According to MACE-MPA-0 (machine-learned potential), lithium lutetium sulfide (LiLuS₂) (I4₁/amd, No. 141) has a cell volume V (16 atoms) of 309.7 Å³.

According to SevenNet-l3i5 (machine-learned potential), potassium lanthanum ruthenium oxide (KLa₂RuO₆) (C2/m, No. 12) (remark: not the ground state) has a cell volume V of 311.9 Å³, a number of atoms in the cell of 20 and a volume per atom of 15.59 Å³.

At the r2SCAN level, AgAuInAlS₂Se₂ (C2, No. 5) shows a cell volume V of 390.0 Å³ and a number of formula units Z of 2.

At the PBEsol level, SrC₂N₂O₂ (C2/c, No. 15) shows a cell volume V (Z = 4) of 400.6 Å³.

According to r²SCAN+rVV10, calcium magnesium telluride (Ca₄MgTe₅) (R-3m, No. 166) has a cell volume V (hexagonal axes, 30 atoms) of 922.5 Å³.

According to PBEsol+U, CaMg6In2 (P4/mmm) has a cell volume V of 221.5 Å³, a number of atoms in the cell of 9 and a volume per atom of 24.61 Å³.

At the SevenNet-0 (machine-learned potential) level, hafnium platinum silicide (Hf₃Pt₂Si₃) (Cmcm, No. 63) shows a cell volume V of 541.8 Å³ and a number of atoms in the cell of 32.

According to SCAN, Y2PdGa (Amm2) has a cell volume V (8 atoms) of 182.5 Å³ and a volume per atom of 22.81 Å³.

At the MS2 level, W₂Ti₂Si₃Ge (Pmm2, No. 25) shows a cell volume V of 117.1 Å³ and a number of formula units Z of 1.

At the r²SCAN+rVV10 level, SnNbF6 (I4/mmm) shows a cell volume V (Z = 4) of 489.6 Å³ and a volume per atom of 15.30 Å³.

At the LDA level, intermetallic NiAl₂ (Immm, No. 71) shows a cell volume V of 76.20 Å³, a number of atoms in the cell of 6 and a volume per atom of 12.70 Å³.

According to LDA, tantalum sulfide (Ta₂S₅) (I4/mmm, No. 139) has a cell volume V of 457.8 Å³ and a number of atoms in the cell of 14.

According to r2SCAN, magnesium zinc oxide (Mg₃ZnO₄) (P4/mmm, No. 123) has a cell volume V of 75.28 Å³ and a number of formula units Z of 1.

According to GFN1-xTB (tight binding), cubic GaAs has a cell volume V (8 atoms) of 192.5 Å³.

At the r2SCAN level, strontium yttrium protactinium oxide (Sr₂YPaO₆) (P2₁/c, No. 14) shows a cell volume V (Z = 2) of 311.2 Å³ and a volume per atom of 15.56 Å³.

According to MACE-MPA-0 (machine-learned potential), tin germanide (SnGe) (I-4m2, No. 119) has a cell volume V of 94.80 Å³, a number of formula units Z of 2 and a volume per atom of 23.70 Å³.

At the PBEsol level, barium copper gold arsenide (Ba₂CuAuAs₂) (C2/m, No. 12) shows a cell volume V of 611.6 Å³ and a number of formula units Z of 4.

At the r2SCAN level, intermetallic CaMg₅Y₄ (P4/mmm, No. 123) shows a cell volume V (Z = 1) of 284.0 Å³.

At the HSEsol level, Be₂AlGeSiN₅ (Cc, No. 9) shows a cell volume V (40 atoms) of 357.2 Å³.

At the PBEsol level, potassium antimonide (K₃Sb) (P6₃/mmc, No. 194) shows a cell volume V (8 atoms) of 335.4 Å³.

According to PBEsol, cesium lutetium hafnium oxide (CsLuHf₂O₆) (Pmm2, No. 25) has a cell volume V (Z = 1) of 147.3 Å³.

At the r²SCAN+D3(BJ) level, cubic SrTiO₃ (Pm-3m, No. 221) shows a cell volume V (Z = 1) of 59.09 Å³.

According to rev-vdW-DF2, tolbachite (CuCl2) (C2/m) has a cell volume V of 128.6 Å³ and a number of atoms in the cell of 6.

According to PBE, potassium barium ruthenium oxide (KBa₃Ru₂O₉) (P6₃/mmc, No. 194) has a cell volume V of 510.8 Å³ and a number of atoms in the cell of 30.